Computed values

With r2SCAN meta-GGA, we obtain for the manganese iron silicide Mn2Fe3Si (#194) (partner: Zn(0001), face: (1 0 3)) a r2SCAN work of adhesion to Zn(0001) of 2.42 J m-2.